Calculated properties

intermetallic Mg2ZnGa [P21/m] by r2SCAN meta-GGA -> volume of the unit cell (Z = 2) 147.3 Å³
As4LaS4Sc3 [Pm] by r2SCAN meta-GGA -> volume of the unit cell 251.6 Å³, number of formula units Z 1
zirconium tin carbide Zr4SnC3 [R-3m] by r2SCAN meta-GGA -> volume of the unit cell (hexagonal axes) 375.4 Å³, number of formula units Z 3
BaCaO12Pb2Sn4 [P4/mmm] by DFT (PBEsol) -> volume of the unit cell 270.7 Å³, number of formula units Z 1
magnesium lanthanum titanium oxide MgLa2TiO6 [R-3] by PET-OMat-S (machine-learned potential) -> volume of the unit cell (hexagonal axes, 30 atoms) 372.6 Å³
CPTh2 [R-3m] by r2SCAN meta-GGA -> volume of the unit cell (hexagonal axes, Z = 3) 267.6 Å³, volume per atom 22.30 Å³
Br2Cs2I4Sn [I4/mmm] by r2SCAN meta-GGA -> volume of the unit cell (Z = 2) 778.8 Å³
magnesium cadmium zinc sulfide MgCd3Zn2S6 [Cm] by r2SCAN meta-GGA -> volume of the unit cell (24 atoms) 549.2 Å³
potassium boride KB6 [Pm-3m] by r2SCAN+rVV10 -> volume of the unit cell (7 atoms) 74.34 Å³
AsBr2Pb4Sb [P2/m] by DFT (PBEsol) -> volume of the unit cell (Z = 1) 248.7 Å³
Sr4Bi2O9 [P21/c] by r2SCAN meta-GGA -> volume of the unit cell 925.2 Å³, number of atoms in the cell 60
rutile F2Fe by LAK -> volume of the unit cell (6 atoms) 73.56 Å³, volume per atom 12.26 Å³
As6B4GaIn [Cm] by HSE06 hybrid DFT -> volume of the unit cell 404.8 Å³, number of formula units Z 2
zirconium tantalum niobium nitride Zr2TaNbN4 [Pmm2] by DFT (PBEsol) -> volume of the unit cell 88.34 Å³, number of formula units Z 1, volume per atom 11.04 Å³
AsI3 [R-3] by HSE06+D3 -> volume of the unit cell (hexagonal axes) 855.8 Å³, number of atoms in the cell 24
thallium calcium fluoride Tl4Ca3F10 [I4/mmm] by r2SCAN meta-GGA -> volume of the unit cell (Z = 2) 619.8 Å³, volume per atom 18.23 Å³
barium palladium phosphide BaPd2P2 [I4/mmm] by r2SCAN meta-GGA -> volume of the unit cell (10 atoms) 189.8 Å³
intermetallic Pt5Cu7 [Cmmm] by HSE06 hybrid DFT -> volume of the unit cell (24 atoms) 323.9 Å³
silver platinum antimonide AgPtSb [F-43m] by DFT-LDA -> volume of the unit cell 241.3 Å³, number of formula units Z 4
magnesium ruthenium antimonide MgRuSb [F-43m] by r2SCAN meta-GGA -> volume of the unit cell 238.0 Å³, number of atoms in the cell 12, volume per atom 19.83 Å³
CdCs2GeO4 [I-4] by DFT (PBEsol) -> volume of the unit cell (Z = 2) 307.2 Å³, volume per atom 19.20 Å³
copper indium gallium oxide Cu2InGaO4 [P-3m1] by DFT-LDA -> volume of the unit cell 96.56 Å³, number of formula units Z 1
intermetallic Zn4NiAu [P4/mmm] by r2SCAN meta-GGA -> volume of the unit cell (Z = 1) 82.07 Å³
trigonal Br9Cs3Sb2 [P-3m1] by DFT (PBE) -> volume of the unit cell 572.5 Å³, number of formula units Z 1